First-principles data

Formula & Symmetry & Case & Method & Remark & Result \\
\hline
Mn$_{2}$Si$_{3}$O$_{8}$ & P$\bar{4}$, no. 81 & - & r2SCAN & - & formation enthalpy -2.66 eV per atom \\
CaSnO$_{3}$ (calcium metastannate) & Pnma, no. 62 & - & r2SCAN & - & Fröhlich α for holes 5.7; Fröhlich coupling constant α$_{e}$ 1.9 \\
Mn$_{3}$Ga$_{2}$Al & Cmmm, no. 65 & - & r2SCAN & - & 3p-projected electron count per Al site in the occupied bands 2.4; centre of gravity of the occupied Al 3p states with respect to the Fermi energy -3.85 eV \\
HfO$_{2}$ (hafnium(IV) oxide) & Pbca, no. 61 & - & r2SCAN & - & Frohlich constant for electrons 2.68; electron polaron binding energy 223 meV; electron polaron effective mass 2.7 m_0; mean polar LO phonon energy 80 meV \\
alpha-LiSiON & - & - & r2SCAN & - & largest component of the Pockels tensor 1.46 pm/V; maximum electro-optic figure of merit n³r 9.01 pm/V; maximum electro-optic figure of merit n³r/ε (ε along the field) 1.07 pm/V \\
HfPdSi(0 1 0) surface & P2$_{1}$/m, no. 11 & 7.8 Å film & MACE-MPA-0 (machine-learned potential) & - & surface energy γ 2.07 J/m² \\
BaAgCmSe3 & Cmcm & - & r²SCAN+rVV10 shifted to the HSE06 gap & - & index of refraction along a at a wavelength of 589 nm 2.88; index of refraction for b-polarized light (589 nm) 2.78; refractive index n$_{c}$ at 589 nm 2.84 \\
ordered Mg$_{0.5}$Cd$_{0.5}$S(0 1 0) surface & Pna2$_{1}$, no. 33 & 4.1 Å film & r2SCAN & - & surface energy γ 0.47 J/m² \\
BiInO$_{2}$ & P6$_{3}$/mmc, no. 194 & - & r²SCAN with spin–orbit coupling & The undoped crystal's own electrons and holes change the coefficient by 10 μV/K or more up to 10²¹ per cm³ at 300 K, up to 10²¹ at 600 K and up to 10²¹ at 900 K, and the second set's often at heavier doping and lower temperature too. Those values, of which some even have their sign reversed, hang on the overlap, and on giving electrons and holes the same relaxation time. r2SCAN can close a real gap & Seebeck coefficient at zero doping and 300 K with 1/τ(E) ∝ DOS(E) 7 uV/K; Seebeck coefficient at zero doping and 600 K with 1/τ(E) ∝ DOS(E) 13 uV/K; Seebeck coefficient at zero doping and 900 K with 1/τ(E) ∝ DOS(E) 14 uV/K \\
Sr$_{2}$MgPd$_{4}$As$_{3}$ & P$\bar{4}$m2, no. 115 & - & r2SCAN & - & formation enthalpy -0.84 eV per atom \\
Tl$_{4}$Cd$_{3}$F$_{10}$ & I4/mmm, no. 139 & - & r2SCAN & - & VB1–VB2 splitting 0.00 eV \\
CaMg6Y & P4/mmm & Zn substituting for Mg (site 1 of 2), 1 in 24 & LAK & - & average DOS within approximately ±0.4 eV of the Fermi level 0.640 states/eV per atom \\
PtCu$_{2}$Zn$_{3}$ & P$\bar{3}$m1, no. 164 & - & r2SCAN & - & ρλ along the worst axis 9.52 ×10⁻¹⁶ Ω m² \\
C$_{7}$H$_{7}$I$_{2}$N & Pbcn, no. 60 & - & r²SCAN+rVV10 & - & energy above hull (E$_{hull}$) 255 meV atom⁻¹; atomisation energy per atom 4.57 eV per atom; crystal density 2.71 g/cm3; DFT+SOC formation energy 0.021 eV per atom \\
VW$_{3}$Se$_{5}$Te$_{3}$ & P3m1, no. 156 & - & PBEsol & - & average DOS within approximately ±0.4 eV of the Fermi level 0.547 states/eV per atom; near-E$_{F}$ spin polarization 10.47 %; largest atomic spin magnetic moment 1.188 Bohr magnetons \\
Pt$_{7}$Ag$_{2}$(0001) surface & P$\bar{3}$1m, no. 162 & 13.8 Å film & rev-vdW-DF2 & - & work function 6.01 eV \\
C$_{22}$H$_{28}$I$_{4}$N$_{4}$O$_{2}$PtS$_{2}$ & P$\bar{1}$, no. 2 & - & r²SCAN+rVV10 & - & 2p-projected electron count per C site in the occupied bands 2.7; normalized first moment of the occupied C 2p projected density of states about the VBM -5.21 eV; 2p-projected electron count per O site in the occupied bands 4.6; normalized first moment of the occupied O 2p projected density of states about the VBM -4.16 eV; 3p-projected electron count per S site in the occupied bands 4.2; normalized first moment of the occupied S 3p projected density of states about the VBM -3.00 eV \\
BiIn$_{2}$Te$_{4}$ & P4/nnc, no. 126 & - & r²SCAN+rVV10 & - & average on-site harmonic force constant for bismuth 71 N/m; average on-site harmonic force constant for indium 111 N/m; average on-site harmonic force constant for tellurium 86 N/m \\
K$_{2}$LiBS$_{3}$ & C2, no. 5 & - & r2SCAN & - & energy above hull (E$_{hull}$) 0.0 meV atom⁻¹; atomisation energy per atom 3.85 eV per atom; crystal density 1.92 g/cm3 \\
AlGa$_{4}$NPAs$_{3}$ & Cm, no. 8 & - & HSE06 & - & calculated bandgap energy 0.85 eV \\
CaAu$_{2}$GeS$_{4}$ & I222, no. 23 & - & r²SCAN+rVV10 & without LO-TO splitting & highest phonon wavenumber at q = 0 (without LO–TO splitting) 381 cm⁻¹ \\
Pd$_{4}$Pt$_{3}$Ga & C2/m, no. 12 & - & r2SCAN & - & average volume per atom 14.9 Å³ per atom \\
BaLiNiF$_{6}$ & C2, no. 5 & - & PBEsol & - & formation enthalpy -2.69 eV per atom \\
ZrCl$_{2}$I$_{2}$ & P2/c, no. 13 & neutral vacancy on the Cl sublattice (VCl), 30-atom cell, from the pure elements & rVV10 & - & defect formation enthalpy ΔH$_{f}$ 3.88 eV \\
α-WB & I41/amd & B 1s core level & HSE06 & - & binding energy relative to the Fermi level 189.11 eV \\
chalcopyrite In$_{0.5}$Ga$_{0.5}$Sb & - & neutral vacancy on the Ga sublattice (VGa), Ga-rich & r²SCAN+rVV10 & - & ΔE$_{f}$ without atomic relaxation 2.87 eV \\
CeAu3Al7 & R-3c & - & r2SCAN & - & mean Bader basin volume V$_{Bader}$ of Ce 20.4 Å³; mean Bader basin volume V$_{Bader}$ of Au 35.2 Å³; mean Bader basin volume V$_{Bader}$ of Al 10.7 Å³ \\
CaLaInAl & F$\bar{4}$3m, no. 216 & - & r2SCAN & - & ω$_{p}$ 4.56 eV; rms band velocity at the Fermi level 6.21 ×10⁵ m/s; ρλ 15.4 ×10⁻¹⁶ Ω m² \\
LaIrZn & P$\bar{6}$m2, no. 187 & +2.4% uniaxial strain along [1-100] & r2SCAN & - & unit-cell edge length a 4.384 Å; lattice parameter c 4.068 Å; crystal density 9.980 g/cm3; average distance from each atom to its closest neighbor 2.709 Å; shortest bond length from Ir to its first coordination sphere 2.490 Å; longest Ir bond length in the first coordination shell 2.507 Å \\
CuAlS$_{2}$ (110) [I$\bar{4}$2d] deposited on ZnGeP$_{2}$ (110) [I$\bar{4}$2d] & - & - & HSE06 & not checked against measurements & valence band discontinuity ΔE$_{v}$ (positive if higher in CuAlS$_{2}$) -0.63 eV; conduction band discontinuity ΔE$_{c}$ (positive if higher in CuAlS$_{2}$) 0.63 eV \\
LaIr2GaSi & I4mm & - & r2SCAN & - & average interband dielectric loss factor ε″ over the 800–2500 nm band 18 \\
Cr$_{3}$Fe & Pm$\bar{3}$n, no. 223 & - & r2SCAN & - & magnetisation μ$_{0M}$ 0.47 T; spin polarisation at the Fermi level 14 % \\